Calculated properties

With r²SCAN+D4, we obtain for LuBiO4 (C2/c) a unit cell volume (Z = 4) of 302.7 Å³ and a volume per atom of 12.61 Å³. With PBEsol, we obtain for HgZnSe<sub>2</sub> (Pmc2<sub>1</sub>) a conventional cell volume of 203.2 Å³, a number of formula units Z of 2 and a volume per atom of 25.40 Å³.